| compound | space group | case | theory | volume [Å³/atom] |
|---|---|---|---|---|
| Ru2CuPtO8 | Immm | -1.5% biaxial strain in the (100) plane | PET-OMat-S (machine-learned potential) | 10.5 |
| Mg₅In | R32, No. 155 | - | r²SCAN | 22.5 |
| Zr₂Sn₃S₁₀ | P3̄m1, No. 164 | - | LDA | 21.2 |
| YNi4Si | Cmmm | - | GAM | 13.5 |